Simulation summary

Ru$_2$MgCa$_2$ (Immm) / DFT-PBEsol / conventional cell volume: 213.3 Å³ / number of formula units Z: 2
In$_2$RaTe$_4$ (Cccm) / DFT (r2SCAN) / conventional cell volume: 1138 Å³ / number of atoms in the cell: 28 / volume per atom: 40.65 Å³
Ir$_5$Sr$_2$B$_4$ (Fmmm) / DFT (r2SCAN) / unit cell volume (44 atoms): 635.4 Å³
AlInBN$_3$ (Cmcm) / rev-vdW-DF2 / cell volume: 266.3 Å³ / number of atoms in the cell: 24
Pu2Ga (P63/mmc) / DFT (r2SCAN) / volume of the unit cell (6 atoms): 146.4 Å³ / volume per atom: 24.40 Å³
potassium fluoride (Fm$\bar{3}$m) / PET-OMat-S (machine-learned potential) / unit cell volume (Z = 4): 159.3 Å³
Ca2ZnO3 (Immm) / hybrid DFT (HSE06) / volume of the unit cell: 148.7 Å³ / number of atoms in the cell: 12 / volume per atom: 12.39 Å³
Nd2PdPb (P42/mnm) / DFT (r2SCAN) / cell volume (16 atoms): 465.4 Å³
Al$_4$GaIrSc (P4/mmm) / DFT (r2SCAN) / unit cell volume: 118.2 Å³ / number of atoms in the cell: 7
AcGaO3 (R-3c) / DFT (r2SCAN) / cell volume V (hexagonal axes): 369.6 Å³ / number of atoms in the cell: 30
Sr2NbSnO6 (I4/m) / PBEsol+U / cell volume V (Z = 2): 274.5 Å³
Ag$_4$Ge$_2$S$_4$TeSe (Cm) / PET-OMat-S (machine-learned potential) / cell volume V (24 atoms): 600.3 Å³
zinc gallium oxide (Cmcm) / DFT (r2SCAN) / cell volume (Z = 4): 264.8 Å³
AgSnBi (P42/mmc) / DFT (r2SCAN) / cell volume (Z = 2): 164.6 Å³
titanium niobium iodide (TiNbI8) (C2) / PBE+D3(BJ) / conventional cell volume: 721.2 Å³ / number of atoms in the cell: 20 / volume per atom: 36.06 Å³
InZnAgPd (F$\bar{4}$3m) / PET-OMAD-S (machine-learned potential) / unit-cell volume (Z = 4): 259.8 Å³
W$_3$Nb$_2$Ta (P4/mmm) / DFT (r2SCAN) / unit cell volume (6 atoms): 100.8 Å³ / volume per atom: 16.80 Å³
Cu2TlTe2 (I4/mmm) / DFT (r2SCAN) / unit cell volume (10 atoms): 250.2 Å³
CoPd3Be4 (P4/mmm) / DFT (r2SCAN) / unit-cell volume (8 atoms): 83.44 Å³ / volume per atom: 10.43 Å³
MgCaSbCl (R$\bar{3}$m) / vdW-DF3-opt1 / volume of the unit cell (hexagonal axes): 633.8 Å³ / number of formula units Z: 6
Mo2SbSe2 (P21/m) / DFT (r2SCAN) / cell volume V (10 atoms): 202.9 Å³
Cs$_3$ScAs$_2$O$_8$ (P$\bar{3}$m1) / DFT (r2SCAN) / cell volume V (Z = 1): 250.7 Å³
NbCo4Al (F-43m) / DFT (LDA) / volume of the unit cell: 276.3 Å³ / number of formula units Z: 4
CuPt-ordered In$_2$PAs / PBE+D3 / cell volume (hexagonal axes): 331.5 Å³ / number of formula units Z: 3